Compound  Symmetry  Theory  Result
As4 Hf2 Ni2 Pd2 Ti1  Pm  r2SCAN meta-GGA  shear modulus 61.1 GPa; Young's modulus 161 GPa; Poisson ratio 0.31; density 9.46 g/cm³; hydrostatic bulk modulus 142 GPa; universal anisotropy index 0.13
Y3In  P63/mmc  r2SCAN meta-GGA  shear modulus 30.1 GPa; Young's modulus 75.3 GPa; Poisson ratio 0.25; density 5.43 g/cm³; hydrostatic bulk modulus 50.6 GPa; universal anisotropy index 0.06
FeRh2Se4  Cm  r2SCAN meta-GGA  shear modulus 40.0 GPa; Young's modulus 105 GPa; Poisson ratio 0.31; density 7.47 g/cm³; hydrostatic bulk modulus 91.7 GPa; universal anisotropy index 0.24
Ag2 Sc1 Zn1  Fm-3m  r2SCAN meta-GGA  shear modulus 22.6 GPa; Young's modulus 63.0 GPa; Poisson ratio 0.39; density 7.78 g/cm³; hydrostatic bulk modulus 98.2 GPa; universal anisotropy index 3.6
NbMo6S8  P1  r2SCAN meta-GGA  shear modulus 41 GPa; Young's modulus 101 GPa
Bi1 Pt1 Sc1  F-43m  r2SCAN meta-GGA  shear modulus 48 GPa; Young's modulus 126 GPa
O3 Sr1  Aea2  r2SCAN meta-GGA  shear modulus 19.7 GPa; Young's modulus 53.7 GPa; Poisson ratio 0.36; density 3.95 g/cm³; hydrostatic bulk modulus 61.6 GPa; universal anisotropy index 1.3
Cr1 Na4 O5  P1  r2SCAN+U  shear modulus 16 GPa; Young's modulus 41 GPa
Ta4GeB  P4/mcc  r2SCAN meta-GGA  shear modulus 148 GPa; Young's modulus 365 GPa
Be2 Li5 Mo8 N32 Si14  P-3m1  r2SCAN+rVV10  shear modulus 97 GPa; Young's modulus 239 GPa
Au2 F8 Sr1  P2/c  r2SCAN+rVV10  shear modulus 13 GPa; Young's modulus 34 GPa
Ag1 Rb1 S4 Sb2  C2/c  r2SCAN+rVV10  shear modulus 10.0 GPa; Young's modulus 26.0 GPa; Poisson ratio 0.30; density 4.21 g/cm³; hydrostatic bulk modulus 19.8 GPa; universal anisotropy index 1.4
Ba2 Ga1 S5 Y1  Cmc2_1  r2SCAN+rVV10  shear modulus 24.5 GPa; Young's modulus 62.7 GPa; Poisson ratio 0.28; density 4.21 g/cm³; hydrostatic bulk modulus 46.4 GPa; universal anisotropy index 0.94
ordered CoSn0.5Ge0.5  P2_1/c  r2SCAN meta-GGA  shear modulus 65 GPa; Young's modulus 169 GPa
Tm2Cu(SO4)2(TeO3)2  P-1  r2SCAN meta-GGA  shear modulus 38.6 GPa; Young's modulus 96.0 GPa; Poisson ratio 0.24; density 5.75 g/cm³; hydrostatic bulk modulus 61.3 GPa; universal anisotropy index 0.64
elpasolite K2NaLuF6  -  r2SCAN meta-GGA  shear modulus 24.3 GPa; Young's modulus 61.6 GPa; Poisson ratio 0.27; density 4.01 g/cm³; hydrostatic bulk modulus 44.0 GPa; universal anisotropy index 0.74